## tetragonal SmLiS₂ (I4₁/amd)
G0W0 with the Wannier-Mott model (from r2SCAN) results
remark: with the binding by the Wannier-Mott model
lowest G₀W₀-BSE excitation energy at Q = 0: 3.45 eV